Calculated properties

When SnCd2SeS3 (P1, No. 1) is calculated with r²SCAN, the unit cell volume is 186.3 Å³, the number of formula units Z is 1 and the volume per atom is 26.61 Å³.

When Ga5AlP6 (Cm) is calculated with PBE, the unit-cell volume (24 atoms) is 500.8 Å³.